When chalcopyrite MgSiP2 [I-42d] is calculated with TASK, the theoretical E_g,dir^TASK − E_g,fund^TASK is 0.00 eV.
When Sc5Ir [C2/m] is calculated with r2SCAN, the average volume per atom is 22 Å³/atom.
We ran r²SCAN+rVV10 on hexagonal LaBr2F [P6_3/mmc, No. 194] and found that its m*_DOS (electrons) is 32 m_e, its effective conduction band density of states (300 K) is 4.6e+21 per cm³, its energy difference between the first and second conduction bands is 0.00 eV, its hole mass is 1.1 m_e, its hole DOS mass m_dh is 1.5 m_e and its effective density of states in the valence band at room temperature is 4.6e+19 per cm³.
We ran r²SCAN+rVV10 with HSE06 band edges on the point defect V(H) in monoclinic C9H7NO4Zn [C2/c, No. 15] (site 8f at 0.23 0.17 0.12) and found that its unpaired electron count at charge +1 is 0.00, its unpaired electron count at charge 0 is 1 and its unpaired electron count at charge -1 is 0.00.
When trigonal SnGa2Al3La3O14 [P321, No. 150] is calculated with HSE06, the energy relative to the composition-weighted average of La3Ga5SnO14 and La3Al5SnO14 in their P321 forms is 6.860 meV/atom.
We ran r2SCAN on orthorhombic CuRhMo [Imm2, No. 44] and found that its wavelength of the dip in reflectivity is 630 nm and its minimum reflectance of the dip is 57 %.
We ran r2SCAN on tetragonal Fe2ScBP [I4mm, No. 107] and found that its first-neighbor distance r(B–P) is 1.97 Å, its first-neighbor distance r(Fe–B) is 2.20 Å and its first-neighbor distance r(Sc–B) is 2.69 Å.
When tetragonal AlTlSe2 [I4/mcm, No. 140] is calculated with HSE06 with spin–orbit coupling, the intrinsic σ/τ at 600 K is 0.0023 ×10¹⁸ per Ω m s and the intrinsic σ/τ at 900 K is 0.052 ×10¹⁸ per Ω m s.
When monoclinic ThYbSi2O7 [C2, No. 5] is calculated with r2SCAN, the V_zz(Th) is 47.8 ×10²¹ V/m², the Th-site field-gradient asymmetry parameter is 0.66, the size of the Th NMR quadrupolar coupling C_Q is 3591 MHz, the highest Th NQR frequency is 1004 MHz, the V_zz(Si) is 2.00 ×10²¹ V/m² and the Si-site field-gradient asymmetry parameter is 0.27.
When Ca6Cu2Al [Immm] is calculated with r2SCAN, the real part of the dielectric function at 633 nm is -8.7 and the imaginary part of the relative permittivity at 633 nm is 10.
We ran r²SCAN+rVV10 on orthorhombic In2PbRbBr5 [Cmc2_1, No. 36] and found that its average volume per atom is 39 Å³/atom.
We ran r2SCAN on monoclinic Zr2Sc [C2/m, No. 12] and found that its 3d-projected electron count per Sc site in the occupied bands is 1.8, its centroid of the occupied Sc 3d PDOS (E_F = 0) is -0.93 eV, its 4d-projected electron count per Zr site in the occupied bands is 3.1 and its centroid of the occupied Zr 4d PDOS (E_F = 0) is -1.27 eV.
We ran r2SCAN on tetragonal IrZr2 [I4/mcm, No. 140] and found that its volume-normalized absorption cross section of a small nanosphere in water (400–700 nm) is 14 μm²/μm³ and its volume-normalized absorption cross section of a small nanosphere in water (700–1350 nm) is 5.1 μm²/μm³.
We ran r2SCAN on Ba2ZrSnO6 [Fm-3m] (at 300 K) and found that its frequency at 50% cumulative lattice thermal conductivity is 92 cm⁻¹ and its frequency at 90% cumulative lattice thermal conductivity is 289 cm⁻¹.
We ran HSE06 with spin–orbit coupling on CdSnSbP [Cc] and found that its intrinsic thermopower at room temperature with a scattering rate proportional to the density of states is -940 uV/K, its intrinsic thermopower at 600 K with a scattering rate proportional to the density of states is -479 uV/K and its intrinsic thermopower at 900 K with a scattering rate proportional to the density of states is -312 uV/K.
We ran r²SCAN+rVV10 on orthorhombic ThBa2Te4 [Pbam, No. 55] (temperature: 300) and found that its lattice thermal conductivity along the c axis at room temperature (BTE, r2SCAN) is 2.41 W m-1 K-1.
We ran r2SCAN on SrAg2CuF6 [P21/c] and found that its first-order pressure coefficient of the electronic gap is -53.6 meV/GPa, its theoretical hydrostatic deformation potential of the gap (dE_g/dlnV) is 3.44 eV, its theoretical change in the smallest direct energy gap per unit volumetric strain is 3.36 eV, its log-log slope of magnetic moment versus volume is 0.10 and its bulk modulus under hydrostatic loading is 64.1 GPa.
When rhombohedral ZnB9N [R-3m, No. 166] is calculated with r2SCAN, the size of the N NMR quadrupolar coupling C_Q is 0.660 MHz and the highest N NQR frequency is 0.495 MHz.
We ran r²SCAN+rVV10 on the (011) face of orthorhombic Sn4SrTe5 [Immm, No. 71] (outermost layer a half layer of Te, subsurface Sn, Te, Sn, Te and Sr, from the bulk band edges) and found that its E_vac − E_CBM is 4.0 eV.
We ran PBEsol on monoclinic Co2Ir3NiW2 [Pm, No. 6] and found that its mean bond length at the Ir site for 12-fold coordination is 2.645 Å and its mean bond length at the Ni site for 12-fold coordination is 2.633 Å.
We ran r2SCAN on sternbergite (AgFe2S3) [Cmce] and found that its 4d-projected electron count per Ag site in the occupied bands is 9.8, its occupied Ag 4d band centre relative to the VBM is -3.32 eV, its 3d-projected electron count per Fe site in the occupied bands is 6.3, its occupied Fe 3d band centre relative to the VBM is -3.28 eV, its 3p-projected electron count per S site in the occupied bands is 4.9 and its occupied S 3p band centre relative to the VBM is -3.37 eV.
We ran r2SCAN on orthorhombic Ga5Ni2Y [Immm, No. 71] and found that its L* is 80, its a* coordinate in CIELAB color space is -1, its CIELAB b* is 2 and its C*_ab is 3.
As measured, GaSeCl (phase not stated) has a density of 3.54 g/cm³. When orthorhombic GaSeCl [Pnnm, No. 58] is calculated with r²SCAN+rVV10, the distance to the convex hull is 0.0 meV/atom, the cohesion energy is 3.39 eV per atom and the D_calc is 4.07 g/cm3.
When monoclinic ScCeNa2Se4 [P2/m, No. 10] is calculated with r²SCAN+rVV10, the hole effective mass along [010] is 15 m_e.